Crystal, Symmetry, System, observed, Functional, Remark, Result
La4Au5Ge2, P2/m, -, -, r2SCAN, -, per-atom electron population of the occupied La(5d) states 2.1; mean energy of the filled lanthanum 5d states measured from the Fermi level -2.62 eV; per-atom electron population of the occupied La(4f) states 0.2; mean energy of the filled lanthanum 4f states measured from the Fermi level -2.12 eV; per-atom electron population of the occupied Au(5d) states 9.6; mean energy of the filled gold 5d states measured from the Fermi level -4.83 eV
Rb4PdO4, "C2/m, #12", -, -, HSE06, -, max. abs. magnetic moment per Pd atom (within atomic spheres) 0.67 μB; max. abs. magnetic moment per O atom (within atomic spheres) 0.34 μB
Rb2CuCdF6, "P4/mmm, #123", -, -, r2SCAN, -, ab-plane hole mass 7.0 m_0; hole effective mass along the c axis 0.98 m_0
Sb6SeTe8, "C2/m, #12", "2D sheet, 2 layers", -, rVV10, -, average electron effective mass 0.09 m_0
EuB6, Pm-3m, -, "bulk modulus 157 GPa (single crystal, 298 K, X-ray compression)", "r²SCAN, Reuss's bound at 300 K", -, K0 152 GPa
"In0.4375Ga0.5625As0.8125P0.1875/MgSe heterojunction, coherently strained to (110)-oriented InP", -, -, -, HSE06 + spin-orbit coupling, -, VBO (In0.4375Ga0.5625As0.8125P0.1875 − MgSe) 1.864 eV; calculated bandgap of In0.4375Ga0.5625As0.8125P0.1875 0.703 eV; calculated bandgap of MgSe 3.533 eV
Al2Se5, "I4/m, #87", -, -, rMGGAC, -, hole eff. mass (directional harmonic avg.) 0.843 m_0
Ba2Ir3O9, "I23, #197", -, -, r2SCAN, -, one-dimensional rms displacement of Ba atoms at 0 K 0.039 Å; one-dimensional rms displacement of Ir atoms at 0 K 0.026 Å; one-dimensional rms displacement of O atoms at 0 K 0.054 Å
Cs4NaPu3Br12, C2/m, -, -, r²SCAN+U, -, minimum Pu–Br interatomic distance 2.92 Å; minimum Na–Br interatomic distance 2.96 Å; minimum Cs–Br interatomic distance 3.59 Å
ScCo6Ge4Si2, P6/mmm, -, -, r2SCAN, -, K0 191 GPa
Ba2CaLaS4, P2/m, -, -, r²SCAN+rVV10, -, ΔEf -2.4 eV per atom
C2H9Cl2NNiO4, P21, -, -, HSE06, -, max. abs. magnetic moment per Ni atom (within atomic spheres) 1.72 μB
YNi3Cu2, P6/mmm, "+1.5% biaxial strain in the (0001) plane, other dimensions held", -, vdW-DF3-opt2, -, DOS within ~0.2 eV of EF 0.705 states/eV per atom; strain-induced change in total energy 5.030 meV atom⁻¹; average in-plane stress (tensile positive) 4.698 GPa
BaAuAs, "P6_3/mmc, #194", -, -, PET-OMAD-S (machine-learned potential), -, average volume per atom 27 Å³/atom
Nb2Se, "C2/m, #12", -, -, r2SCAN, -, minimum Nb–Se interatomic distance 2.63 Å
amorphous tin-oxygen (33.3 at.% Sn and 66.7 at.% O), -, "oxygen self-interstitial, mean over sites", -, HSE06, this method missed its lab check; a learned potential made the glass; often inside a band, "-1 → -2 charge transition level above the valence band top, atoms fixed in the relaxed structure of charge state -1 3.26 eV; unrelaxed charge transition level, energy below E_CBM, -1 → -2 in the -1 geometry -0.96 eV"
ScAlO3 perovskite, Pnma, Al vacancy, -, r²SCAN with HSE06 band edges, -, "ZPL (e⁻ capture at q = -2) 4.95 eV; dFC (electron capture, initial charge state -2) 1.13 eV; mean phonon energy ħω for electron capture at q = -2 62 meV; S (Huang–Rhys, lower bound) for e⁻ capture at q = -2 18.1; classical barrier for nonradiative electron capture in the -2 charge state 3.26 eV; PL peak position for radiative electron capture by the -2 charge state 3.83 eV"
Ni3Sn4(100) [C2/m]/Ta3N5(001) [Cmcm] stack, -, -, -, r²SCAN+rVV10 with HSE06 band edges, this method failed a lab check: a barrier's change between two metals on one substrate, n-type barrier height 0.38 eV; p-type barrier height 1.85 eV
Ti5Al2C3(0001) [R-3m]/CdCN2(01-12) [R-3m] junction, -, -, -, r²SCAN+rVV10, this method failed a lab check: work of separation, work of separation W_sep 3.39 J m-2
Li3NbSe3Te, "R3m, #160", -, -, PBEsol, -, average electron effective mass 1.51 m_0
NbCoRhIr, Pmmm, -, -, r2SCAN, -, electronic density of states at the Fermi level N(EF) 0.52 per eV per atom
ordered Zr0.5Ti0.5Te2, "C2/m, #12", -, -, SCAN, -, calculated band gap 0.0 eV
Hf2FeAl, P4/mmm, spins 120° spiral, -, AM05, -, calculated band gap 0.0 eV
SrTiO3, -, "Cl migration by the vacancy mechanism, tetragonal, on O's site, paired with a vacancy of O, charge +3", -, CCSD(T) embedded in RPA+, "The guest and the vacancy have formal charges of one sign, so they may repel, and be kept together only by the definition; this method missed its lab check", barrier to long-range migration in 3D 0.59 eV
TaAgGa, P4/nmm, on the lattice of VAgGa, -, HSE06, -, DOS within ~0.2 eV of EF 0.396 states/eV per atom
monolayer BiOI on Pt(111), -, -, -, r²SCAN+rVV10 with HSE06 band edges, "this method failed a lab check: a barrier's change between two contacts, against spectra", p-type barrier height 2.16 eV
LuMo2Si2, I4/mmm, -, -, HSEsol, -, DOS within ~0.2 eV of EF 0.562 states/eV per atom
La6AuAl2, "P-62m, #189", -, -, r2SCAN, -, average volume per atom 31 Å³/atom
Pd2Pt3, "I4/mmm, #139", -, -, r2SCAN, -, ΔEf 0.0 eV per atom
BaZnGa2Al, "I-4m2, #119", -1% uniaxial strain along [001], -, LDA, -, DOS within ~0.2 eV of EF 0.329 states/eV per atom; strain-induced change in total energy 0.531 meV atom⁻¹; axial stress under uniaxial loading (tensile positive) -0.733 GPa
Cs3Cu2SnBr9, "P-3m1, #164", -, -, r²SCAN+rVV10, -, on-site magnetic moment m_Cu 0.16 μB
Ba2PdPtO6, "P-3m1, #164", -, -, r2SCAN, elastically unstable, ρ_calc 7.42 g/cm^3